trigonal Mg₁₂S₂₃ (space group #143) by HSE => unit cell volume (Z = 1) 671.3 Å³, volume per atom 19.18 Å³